Calculated properties

compound	space group	case	method	remark	result	experimental value
chalcopyrite GaAlAs2	-	at 300 K	r²SCAN	-	κL along a 40 W m-1 K-1; lattice thermal conductivity along the b axis 40 W m-1 K-1; κ_lat (c axis) 39 W m-1 K-1	Al0.5Ga0.5As (alloy, F-43m): thermal conductivity = 11 W/(m K) (alloy)
TiSe	Pnma	(100) surface, ending in Se over 2 Ti	r²SCAN	-	average surface stress (fxx + fyy)/2 (positive in tension) -0.5 N/m	-
CuAu3(100) (Pm-3m) on top of MgO(100) (Fm-3m)	-	-	r²SCAN+rVV10	this method failed a lab check: work of separation	work of separation 0.863 J m-2	-
a-Y0.6Mg0.4O1.3/4H-SiC insulator-semiconductor interface	-	-	r²SCAN with hybrid band edges	a learned potential made the glass; this method failed a lab check: barrier for electrons	conduction band offset Ec(Y0.6Mg0.4O1.3) − Ec(4H-SiC) 0.072 eV	-